Calculated properties

[PBE] MnP-type PdGe: volume of the conventional unit cell = 132.7 Å³, number of formula units Z = 4, volume per atom = 16.59 Å³
[r2SCAN] AlW5 in C2/m: volume of the conventional unit cell = 188.5 Å³, number of formula units Z = 2